Ba2Hf7O16 (space group R-3); HSE06; lattice thermal conductivity along a at 300 K by the Boltzmann equation in HSE06: 3.97 W/(m K); lattice thermal conductivity along b at 300 K by the Boltzmann equation in HSE06: 3.97 W/(m K); lattice thermal conductivity along c at 300 K by the Boltzmann equation in HSE06: 5.97 W/(m K); free path beyond which half of the heat is carried at 300 K by the Boltzmann equation in HSE06: 30.4 nm; mean lattice thermal conductivity with one isotope of each element at 300 K by the Boltzmann equation in HSE06: 4.64 W/(m K); share of the heat-carrying phonons' scattering that is by four-phonon collisions at 300 K by the Boltzmann equation in HSE06: 7.2 %
Y2VO5 (space group No. 15); HSE06 (remark: without scattering by spins); lattice thermal conductivity along a at 300 K by the Boltzmann equation in HSE06: 2.97 W/(m K); lattice thermal conductivity along b at 300 K by the Boltzmann equation in HSE06: 2.44 W/(m K); lattice thermal conductivity along c at 300 K by the Boltzmann equation in HSE06: 2.67 W/(m K); mean lattice thermal conductivity with one isotope of each element at 300 K by the Boltzmann equation in HSE06: 2.72 W/(m K); lattice thermal conductivity in its best direction at 300 K by the Boltzmann equation in HSE06: 3.05 W/(m K)